monoclinic Na₃Mn₂NpS₆ (space group C2/m) was studied in r2SCAN meta-GGA, where its saturation magnetization equals 0.57 T and its P(EF) equals 100 %.
Within r2SCAN meta-GGA, monoclinic Ca₃Zn₂Ge₄ (space group C2/m) is found to have a bulk resistivity times mean free path along the axis where the product is largest of 76.7 ×10⁻¹⁶ Ω m².
Within HSE06 + spin-orbit coupling, holes in BaNiN3 (space group C2/m) is found to have a S (600 K, doping 1e+18 cm⁻³) of 747 uV/K, a S (600 K, doping 1e+19 cm⁻³) of 548 uV/K, a S (600 K, doping 1e+20 cm⁻³) of 351 uV/K and a S (600 K, doping 1e+21 cm⁻³) of 160 uV/K.
Within r2SCAN + spin-orbit coupling, C18H17N3S2 (space group P21) is found to have a SOC-induced valence-band spin splitting of 0.00 meV and a conduction-band spin splitting of 0.00 meV.
Within r2SCAN meta-GGA, CuAgZn5 (space group P4/mmm) is found to have an ε2 at 0.5 eV excluding the intraband (Drude) term of 64, an ε2 at 0.75 eV excluding the intraband (Drude) term of 23, an ε2 at 1 eV excluding the intraband (Drude) term of 11, an ε2 at 1.25 eV excluding the intraband (Drude) term of 5.4, an ε2 at 1.5 eV excluding the intraband (Drude) term of 5.2 and an ε2 at 2 eV excluding the intraband (Drude) term of 6.6.
Within r2SCAN+rVV10, orthorhombic TaTiSi (space group Cmcm) is found to have a calculated energy band gap of 0.00 eV.
trigonal SrGaSn (space group P3m1) was studied in r2SCAN meta-GGA, where its bare intraband plasma frequency ħω_p equals 3.64 eV, its minimum unscreened plasma energy over polarizations equals 3.56 eV, its lowest plasmon frequency equals 11.86 eV, its interband transition threshold equals 0.62 eV, its total solar absorptance of an opaque surface equals 55 % and its visible light transmission (VLT) through a 10 nm film equals 29 %.
AgP2O6 (space group Cmcm) was studied in HSE06 hybrid DFT, where its calculated Eg^dir equals 2.46 eV.